* Ga$_2$Sb$_2$Te$_5$ (P$\bar{3}$m1): r2SCAN+rVV10 total spin moment 0.00 μB per formula unit
* Y$_2$Pt$_2$O$_7$ (Fd$\bar{3}$m): HSE06 hybrid DFT total spin moment 0.00 μB per formula unit
* Fe3Cu (P63/mmc): HSE06 hybrid DFT (remark: another spin order may be lower) total spin moment 8.46 μB per formula unit
* monoclinic MoO$_2$ (P2$_1$/c): r2SCANh total spin moment 0.00 μB per formula unit